cubic ScPtCuZn in F-43m by r²SCAN => lowest optical-branch frequency at the BZ center (negative for an imaginary mode) 94.98 cm-1
tetragonal BaRu$_{2}$SiP in I4mm by PET-OMat-S (machine-learned potential) => lowest optical-branch frequency at the BZ center (negative for an imaginary mode) 85.26 cm-1
rhombohedral RbLaIn$_{2}$Cl$_{6}$ in R3, +1.6% equibiaxial strain in (10-10) by PBEsol => lowest optical-branch frequency at the BZ center (negative for an imaginary mode) 41.52 cm-1, mean high-frequency relative permittivity 3.288, long-wavelength refractive index n$_{∞}$ averaged over polarisation directions 1.813
hexagonal Lu$_{3}$O$_{8}$ in P-62m by r²SCAN => lowest optical-branch frequency at the BZ center (negative for an imaginary mode) -480.7 cm-1
monoclinic Bi$_{3}$ScS$_{3}$Te$_{3}$ in Pm by r2SCAN+D3(BJ) => lowest optical-branch frequency at the BZ center (negative for an imaginary mode) 38.52 cm-1
27R-SiC in R3m, +3% uniaxial strain along [1-100], other dimensions held by non-SCC DFTB (tight binding) => lowest optical-branch frequency at the BZ center (negative for an imaginary mode) 93.45 cm-1
Al2SSe2 in Imm2 by r2SCAN+D3(BJ) => lowest optical-branch frequency at the BZ center (negative for an imaginary mode) 96.98 cm-1, κ$_{l}$,avg (300 K) 13.99 W/(m K), average lattice thermal conductivity of the isotopically pure crystal at 300 K 14.68 W/(m K)
rhombohedral CdY$_{2}$PbO$_{6}$ in R3 by HSE06 => lowest optical-branch frequency at the BZ center (negative for an imaginary mode) 97.29 cm-1